r²SCAN+U gives NaVF3 [Cc] a crystallographic density Dx of 3.27 g/cm^3. DFT-r2SCAN predicts that Li2EuAlO4 [I-42m] has a calculated bandgap energy of 0.33 eV. DFT-r2SCAN gives Na3TaO4 [C2/c] an energy gain on self-trapping of an excess electron of 0.93 eV, an electron polaron level depth (E_CBM − ε_pol) of 2.26 eV and a Ta-site electron polaron level below the conduction band edge of 2.26 eV. r²SCAN+U gives LiBaMnO3 [Cmcm] a calculated Eg^dir of 1.74 eV. DFT-PBEsol predicts that Cu [Fm-3m] (at 3 GPa) has an electron-phonon mass enhancement parameter λ of 0.114 and an electronic MFP λe (T = 300 K) of 41.88 nm. Measurements on Cu (Fm-3m) at ambient pressure find an electron–phonon coupling constant of 0.08 (femtosecond pump-probe reflectivity). DD-r²SCANH gives Si2O3(OH)2·2H2O [Pna21] a calculated bandgap energy of 10.79 eV. DFT-r2SCAN gives NaReSiO6 [P312] a crystallographic density Dx of 5.25 g/cm^3, a ΔE vs. competing phases of 240 meV atom⁻¹ and an E_coh of 5.46 eV per atom. DFT-r2SCAN predicts that K3NiO3 [C2/m] has an E_f of -1.35 eV per atom. RPBE gives MgSiNSb [P3m1] (-2% [0001] uniaxial strain) a lowest zone-center optical phonon frequency (negative if imaginary) of 116.2 1/cm. DFT-r2SCAN predicts that Ag28O9 [P-42m] has a mean atomic volume of 17.4 Å³ per atom. DFT-r2SCAN predicts that EuHfO3 [Imma] has a crystallographic density Dx of 9.27 g/cm^3 and an E_coh of 7.02 eV per atom. GW (G₀W₀@PBE) gives β-H2CdO2 ((0001) biaxial strain, ε = -0.8%) a calculated direct band gap of 3.861 eV.